compound; symmetry; theory; remark; result
B1 rubidium fluoride; -; DFT-PBE; -; cell volume V (8 atoms) 189.5 Å³
MnNi6Al5; Cmmm; DFT-r2SCAN; -; "conventional cell volume 283.9 Å³; number of formula units Z 2"
Sr2Ca2Ni13; R-3m; DFT-r2SCAN; -; "unit cell volume (hexagonal axes) 809.9 Å³; number of atoms in the cell 51"
rock-salt sodium bromide; -; PBEsol+D3(BJ); -; "cell volume 195.3 Å³; number of formula units Z 4"
trigonal Ru3Co6Cu5; P3m1; SevenNet-0 (machine-learned potential); -; "unit cell volume (Z = 1) 168.6 Å³; volume per atom 12.04 Å³"
rhombohedral aluminum carbide; R-3m; PET-OMAD-S+D3(BJ) (machine-learned potential); -; conventional cell volume (hexagonal axes, 21 atoms) 236.2 Å³
TiPdGe; P-62m; DFT-r2SCAN; -; "unit cell volume 140.0 Å³; number of atoms in the cell 9"
monoclinic TaNb3AsP3; Cm; DFT-PBE; -; "unit cell volume 262.0 Å³; number of formula units Z 2"
orthorhombic BaYLiSe3; Cmcm; DFT-r2SCAN; -; "unit cell volume 638.8 Å³; number of formula units Z 4"
trigonal KGe3P; P3m1; DFT-r2SCAN; -; "unit-cell volume 124.5 Å³; number of formula units Z 1"
orthorhombic niobium oxytrifluoride (NbOF3); P2_12_12_1; r²SCAN+D4; -; "cell volume 262.0 Å³; number of atoms in the cell 20"
Cu2CdSnTe4; I-42m; PET-OMAD-S (machine-learned potential); -; unit cell volume (Z = 2) 473.4 Å³
CoAl; P213; DFT (LDA); -; unit cell volume (Z = 4) 91.59 Å³
orthorhombic BaNiRuGe2; F222; DFT (LDA); -; cell volume V (20 atoms) 386.5 Å³
monoclinic Lu8Y7MoO18(O2)7; Cm; DFT-r2SCAN; -; unit-cell volume (Z = 2) 1187 Å³
orthorhombic Ho2SmFe2Ga7; Amm2; DFT-PBE; -; "unit cell volume 457.0 Å³; number of atoms in the cell 24"
hexagonal BaHgO2; P6_3/mmc; DFT-HSE06; -; "cell volume 191.4 Å³; number of atoms in the cell 8; volume per atom 23.92 Å³"
trigonal Si2CGe; P3m1; rev-vdW-DF2; -; "unit-cell volume 124.8 Å³; number of formula units Z 2; volume per atom 15.60 Å³"
trigonal Al6N5; P3m1; DFT-r2SCAN; -; "cell volume V 122.0 Å³; number of atoms in the cell 11"
tetragonal BaLi2O2; I4_1/amd; rigid-ion Morse (force field); -; unit cell volume (Z = 4) 325.3 Å³
tetragonal Sb2O2Se; I4/mmm; DFT-r2SCAN; -; "volume of the conventional unit cell 168.6 Å³; number of formula units Z 2; volume per atom 16.86 Å³"
trigonal CdTiSb2; P3m1; MACE-MPA-0 (machine-learned potential); doubtful: it relaxed to a cell whose proportions differ from the given one's by over 8%; "unit cell volume (4 atoms) 116.1 Å³; volume per atom 29.01 Å³"
UGe3; Pm-3m; r²SCAN-L; -; "unit cell volume (Z = 1) 74.63 Å³; volume per atom 18.66 Å³"
tetragonal manganese(II) fluoride (MnF2); P4_2/nmc; r²SCAN+U; -; cell volume V (Z = 2) 70.26 Å³
rhombohedral Ga2NP; R3m; DFT-PBEsol; -; "volume of the conventional unit cell (hexagonal axes) 186.6 Å³; number of formula units Z 3"
rhombohedral InGaO3; R-3; DFT-PBEsol; -; "conventional cell volume (hexagonal axes, 30 atoms) 341.7 Å³; volume per atom 11.39 Å³"
orthorhombic RbTaB2O6; Pmn2_1; DFT-r2SCAN; -; volume of the unit cell (Z = 2) 279.8 Å³
rhombohedral lanthanum fluorosulfide (LaSF); R-3m; DFT-r2SCAN; -; unit-cell volume (hexagonal axes, Z = 6) 420.4 Å³
tetragonal Tl2Cu2TiS4; P4_2/mcm; DFT-r2SCAN; -; unit cell volume (18 atoms) 399.2 Å³
hexagonal TlLaSe2; P6_3/mmc; r²SCAN+rVV10; -; "unit cell volume (8 atoms) 254.0 Å³; volume per atom 31.75 Å³"
tetragonal Pt3Ni5; I-4m2; PET-OMat-S (machine-learned potential); -; volume of the unit cell (Z = 2) 203.7 Å³
CuAgAl2S3Te; P1; DFT (LDA); -; "unit cell volume 165.5 Å³; number of formula units Z 1; volume per atom 20.68 Å³"